Simulation summary

ZrNb2ReS8 [P3m1] by HISS → theoretical energy gap 0.00 eV
La4GeSiN [Cmcm] by r²SCAN → N(EF) 0.46 per eV per atom